DFT results

Compound; Symmetry; Case; Functional; Remark; Result; experimental value
As2 Cs2 Ga1 Li1; Ibam, No. 72; -; r2SCAN+rVV10 shifted to the HSE06 gap; -; "computed optical absorption onset relative to Eg 0.30 eV; threshold energy for direct absorption of 10 per micrometer 2.56 eV; optical absorption coefficient for vertical transitions at a wavelength of 589 nm 1.3 per μm; maximum theoretical PV efficiency for a 0.5-micrometer-thick absorber (direct absorption only) 18.0 %"; -
crystalline Nb3TiN4–amorphous ZrO2 interface, with 4.5 O/nm² at the interface; -; -; r2SCAN; "a learned potential made the glass; this method failed its lab check"; effective work function (EWF) 4.689 eV; -
C1 La3 S2; Fddd, No. 70; -; r2SCAN; -; K0 87 GPa; -
V2O3(SeO3)2; P21/c; W on V's site, site 4e at 0.04 0.17 0.43; r2SCAN+rVV10 with HSE06 band edges; further charges may be stable; "zero-phonon transition energy for hole capture by the q = 0 defect 2.42 eV; dFC (hole capture, initial charge state 0) 0.57 eV; avg. phonon energy (h⁺ capture at q = 0) 85 meV; Eem (radiative h⁺ capture, initial charge 0) 1.84 eV"; -
Fe1 O2 Zn1; P42/mmc, No. 131; temperature: 300; Boltzmann equation in r2SCAN+U; without scattering by spins; "κl,avg (300 K, phonon BTE, r2SCAN+U) 22.29 W/(m K); lattice thermal conductivity along the least conductive direction at room temperature (BTE, r2SCAN+U) 13.04 W/(m K); lattice thermal conductivity anisotropy κ_max/κ_min at room temperature (r2SCAN+U, BTE) 2.06"; -
gold(II) sulfate; C2/c, No. 15; -; r2SCAN; -; enthalpy of formation -0.9 eV atom⁻¹; -
Heusler YAu2In; Fm-3m, No. 225; -; r2SCAN; -; "EPC constant λ 0.72; Σλ_ν/λ for the three lowest phonon branches (ν = 1–3) 63 %; Tc 1.7 K; superconducting Tc from anisotropic theory 1.8 K; critical temperature Tc estimated with McMillan's equation 2.0 K; critical temperature Tc estimated with the Allen–Dynes equation 2.0 K"; -
RbPbPaS4; Imma; -; r2SCAN+rVV10 shifted to the HSE06 gap; -; "n(0) 2.42; electronic part of the relative permittivity (εel) 5.85; index of refraction at 589 nm 2.62; Δn (long-wavelength limit) 0.056; birefringence at 589 nm 0.058; threshold energy for direct absorption of 1 per micrometer 2.70 eV"; -
Ag1 Ni1 Pd6; P4/mmm, No. 123; -0.5% uniaxial strain along [001]; vdW-DF2; -; computed band gap Eg 0.0 eV; -
Nb1 V2 W1; Fm-3m, No. 225; -; r2SCAN; -; "colour parameter L* 80; CIELAB a* -1; b* coordinate in CIELAB colour space 1; colour coordinate C* (CIELAB) 1"; -
O5 Te1 W1; P21, No. 4; -; r2SCAN+rVV10; -; enthalpy of formation -1.7 eV atom⁻¹; -
F6 Pb1 Zn2; P-31m, No. 162; -; r2SCAN; -; "Vzz at the F nucleus -6.20 ×10²¹ V/m²; electric field gradient asymmetry η at the fluorine nucleus 0.04"; -
YIrGa4; Pmma; -; r2SCAN; -; resistivity × MFP, worst axis 31.7 ×10⁻¹⁶ Ω m²; -
Li4GeS4; Pnma; -; r2SCAN; -; "E_above_hull 0.0 meV/atom; cohesive energy per atom 3.66 eV atom⁻¹; ρ 2.26 g/cm3"; density = 2.248 g/cm³ (orthorhombic, X-ray density)
F6 Mn1 Sn1 Tl2; R-3, No. 148; -; r2SCAN+U; -; magnitude of the Mn spin magnetic moment with spin-orbit coupling 4.25 μ_B; -
ZnAl2O4 spinel; Fd-3m; at 300 K; r2SCAN; -; "κph 29 W/(m K); kL (no isotope scattering) 30 W/(m K); κ_lat (grain size 100 nm) 15 W/(m K); thermal diffusivity due to phonons 9.8 mm²/s; CV 2.98 MJ/(m³ K); heat-capacity-weighted anharmonic phonon linewidth as a percentage of frequency 0.79"; thermal conductivity = 27.3 W/(m K) (ceramic, 97.0% dense, xenon flash)
LiTCB; P-43m, No. 215; neutral B vacancy (V_B), B-rich; r2SCAN; -; formation enthalpy 4.4 eV; -
O6 Pd1 Sr3 Zn1; R-3c, No. 167; Zn vacancy (V_Zn); HSE06; -; "charge-state transition level (2+/+) referenced to the VBM 0.25 eV; charge-state transition level (2+/+) under the CBM 3.57 eV; charge-state transition level (-/2-) referenced to the VBM 1.01 eV; charge-state transition level (-/2-) under the CBM 2.82 eV"; -
O24 Sr7 V8; Pm-3m, No. 221; -; r2SCAN; -; K0 197 GPa; -
As1 Au1 Mn1 O1; P4/nmm, No. 129; -; r2SCAN; -; "slope of ln(magnetic moment) vs. ln(volume) 0.30; bulk modulus (K) 63.5 GPa"; -
B19 VPt; Pmma; at 600 K; r2SCAN; -; "50% thermal conductivity accumulation frequency 80 cm^-1; 90% thermal conductivity accumulation frequency 179 cm^-1"; -
In1 K2 Te4 Tl1; I-42m, No. 121; -; r2SCAN+rVV10; -; "Vzz at the K nucleus 1.12 ×10²¹ V/m²; electric field gradient asymmetry η at the potassium nucleus 0.29; modulus of the potassium nuclear quadrupole coupling e²Qq/h 1.63 MHz; highest K NQR frequency 0.827 MHz; Vzz at the Tl nucleus -5.62 ×10²¹ V/m²; electric field gradient asymmetry η at the thallium nucleus 0.00"; -
BiCo4O8; C2/m; -; r2SCAN+U; -; "effective density of states at the valence band edge at room temperature 2.2e+19 per cm³; energy separation to the next valence band of the same spin 0.29 eV; magnitude of the VBM offset between spin channels 0.01 eV"; -
Bi1 Sb1 Sc2 Y2; I4mm, No. 107; -; r2SCAN+rVV10; -; "reflectance dip wavelength 600 nm; dip reflectance 31 %"; -